| compound | symmetry | system | theory | result | experiment |
|---|---|---|---|---|---|
| PoSe₂ | No. 12 | - | vdW-DF | lowest q = 0 optical phonon frequency ν_opt (minus sign if imaginary) 38.00 cm⁻¹ | - |
| BBa₃O₃P | No. 194 | - | DFT-PBEsol | lowest q = 0 optical phonon frequency ν_opt (minus sign if imaginary) 46.66 cm⁻¹; isotropic average of the lattice thermal conductivity tensor at room temperature 1.579 W m⁻¹ K⁻¹; lattice contribution to the thermal conductivity normal to the c axis at room temperature 1.691 W m⁻¹ K⁻¹ | - |
| Ca3MgCu2 | P4/mmm | +0.5% biaxial strain in the (100) plane | DFT-HSE06 | lowest q = 0 optical phonon frequency ν_opt (minus sign if imaginary) 65.87 cm⁻¹ | - |
| Ge₅Si₃ | No. 160 | -1.2% uniaxial strain along [11-20] | Tersoff (force field) | lowest q = 0 optical phonon frequency ν_opt (minus sign if imaginary) 79.43 cm⁻¹ | - |
| CaSe₄V₂ | No. 12 | - | PET-OMat-S (machine-learned potential) | lowest q = 0 optical phonon frequency ν_opt (minus sign if imaginary) 103.8 cm⁻¹ | - |
| Pt₇Ti | No. 187 | - | EAM (force field) | lowest q = 0 optical phonon frequency ν_opt (minus sign if imaginary) 61.66 cm⁻¹ | - |
| TiV4Mo3 | P4/mmm | - | PET-OMat-S (machine-learned potential) | lowest q = 0 optical phonon frequency ν_opt (minus sign if imaginary) 127.0 cm⁻¹ | - |
| CuSiSn₂Sr | No. 107 | on the lattice of SrPtSn2Si | DFT-HSE06 | lowest q = 0 optical phonon frequency ν_opt (minus sign if imaginary) 83.20 cm⁻¹ | - |
| F₆Rb₃Zn | No. 2 | - | DFT-PBEsol | lowest q = 0 optical phonon frequency ν_opt (minus sign if imaginary) 39.04 cm⁻¹ | - |
| Au₆Nb₂Ta | No. 166 | at 2 GPa | PET-MAD-S 1.6 (machine-learned potential) | lowest q = 0 optical phonon frequency ν_opt (minus sign if imaginary) 45.02 cm⁻¹ | - |
| BeN₂Pb | No. 122 | - | MACE-MPA-0 (machine-learned potential) | lowest q = 0 optical phonon frequency ν_opt (minus sign if imaginary) 100.2 cm⁻¹ | - |
| Bi₄O₇ | No. 2 | +3% biaxial strain in the (100) plane, other dimensions held | DFT-PBEsol | lowest q = 0 optical phonon frequency ν_opt (minus sign if imaginary) 32.51 cm⁻¹ | - |
| Mg₂Pd₂Sc | No. 12 | -0.8% uniaxial strain along [001] | PET-OMAD-S (machine-learned potential) | lowest q = 0 optical phonon frequency ν_opt (minus sign if imaginary) 79.04 cm⁻¹ | - |
| InKO₂ | No. 194 | - | DFT-PBEsol | lowest q = 0 optical phonon frequency ν_opt (minus sign if imaginary) 52.68 cm⁻¹ | - |
| MgZn3S4 | Pmm2 | - | DFT-PBEsol | lowest q = 0 optical phonon frequency ν_opt (minus sign if imaginary) 73.09 cm⁻¹; isotropic average of the lattice thermal conductivity tensor at room temperature 17.36 W m⁻¹ K⁻¹; mean κ_lat of the monoisotopic crystal at room temperature 18.06 W m⁻¹ K⁻¹ | - |
| HfO2 | P42/nmc | -1.2% biaxial strain in the (001) plane | DFT-PBEsol | lowest q = 0 optical phonon frequency ν_opt (minus sign if imaginary) 110.2 cm⁻¹; isotropic average of the lattice thermal conductivity tensor at room temperature 6.242 W m⁻¹ K⁻¹; lattice contribution to the thermal conductivity normal to the c axis at room temperature 6.893 W m⁻¹ K⁻¹; κ_L,c(300 K) 4.942 W m⁻¹ K⁻¹; mean κ_lat of the monoisotopic crystal at room temperature 6.250 W m⁻¹ K⁻¹ | unstrained HfO2 (monoclinic, P21/c): thermal conductivity = 1.67 W/(m K) (311 K), thermal conductivity = 1.14 W/(m K); unstrained HfO2 (phase not stated): thermal conductivity = 1.73 W/(m K) (ceramic, density 9.0 g/cm3) |
| Ca₄GeSe₅ | No. 79 | - | PET-OMAD-S (machine-learned potential) | lowest q = 0 optical phonon frequency ν_opt (minus sign if imaginary) 72.72 cm⁻¹; isotropic average of the lattice thermal conductivity tensor at room temperature 3.177 W m⁻¹ K⁻¹; lattice contribution to the thermal conductivity normal to the c axis at room temperature 3.058 W m⁻¹ K⁻¹; κ_L,c(300 K) 3.415 W m⁻¹ K⁻¹; mean κ_lat of the monoisotopic crystal at room temperature 3.232 W m⁻¹ K⁻¹ | - |
| Cd₂MgSn | No. 123 | - | DFT-PBEsol | lowest q = 0 optical phonon frequency ν_opt (minus sign if imaginary) 62.30 cm⁻¹ | - |
| orthorhombic BaSi2 | Pnma | -1% uniaxial strain along [010] | DFT-r2SCAN | lowest q = 0 optical phonon frequency ν_opt (minus sign if imaginary) 54.67 cm⁻¹ | - |
| CaInMg | No. 129 | at 2 GPa | DFT-r2SCAN | lowest q = 0 optical phonon frequency ν_opt (minus sign if imaginary) 76.62 cm⁻¹ | - |
| AgCuSe₄SiZn | No. 82 | -0.5% biaxial strain in the (100) plane | DFT-HSE06 | lowest q = 0 optical phonon frequency ν_opt (minus sign if imaginary) 50.87 cm⁻¹ | - |
| CdHgZn2S4 | Cm | - | DFT-r2SCAN | lowest q = 0 optical phonon frequency ν_opt (minus sign if imaginary) 26.35 cm⁻¹; mean electronic dielectric constant ε_∞ 6.100; polarization-averaged long-wavelength refractive index 2.470 | - |
| BrCl₃CsMgRb | No. 107 | - | PBEsol+D3(BJ)+SOC | lowest q = 0 optical phonon frequency ν_opt (minus sign if imaginary) 48.50 cm⁻¹ | - |
| PbPd₇ | No. 139 | - | DFT-r2SCAN | lowest q = 0 optical phonon frequency ν_opt (minus sign if imaginary) 79.41 cm⁻¹ | - |
| As₂O₂Pt | No. 166 | at 3 GPa | rVV10 | lowest q = 0 optical phonon frequency ν_opt (minus sign if imaginary) 19.31 cm⁻¹ | - |
| PbBr2 | Fm-3m | - | DFT-HSE06 | lowest q = 0 optical phonon frequency ν_opt (minus sign if imaginary) 41.57 cm⁻¹ | - |
| Cu2CdGeSe3Te | Cm | +1% uniaxial strain along [010], other dimensions held | MACE-MPA-0 (machine-learned potential) | lowest q = 0 optical phonon frequency ν_opt (minus sign if imaginary) 46.14 cm⁻¹ | - |
| Sc3ZnAl2 | P4/mmm | +1.5% biaxial strain in the (110) plane | DFT-HSE06 | lowest q = 0 optical phonon frequency ν_opt (minus sign if imaginary) 116.5 cm⁻¹ | - |
| S₂Se₂Sn₅Te | No. 160 | on the lattice of Ge5S2Se2Te | DFT-r2SCAN | lowest q = 0 optical phonon frequency ν_opt (minus sign if imaginary) 46.56 cm⁻¹ | - |
| BeCd₃SeTe₃ | No. 160 | - | DFT-r2SCAN | lowest q = 0 optical phonon frequency ν_opt (minus sign if imaginary) 23.39 cm⁻¹ | - |
| CaGaRh₂Si | No. 107 | at 5 GPa | DFT-r2SCAN | lowest q = 0 optical phonon frequency ν_opt (minus sign if imaginary) 162.7 cm⁻¹ | - |
| Ge₂PbSn₃ | No. 119 | - | DFT-PBEsol | lowest q = 0 optical phonon frequency ν_opt (minus sign if imaginary) 27.13 cm⁻¹ | - |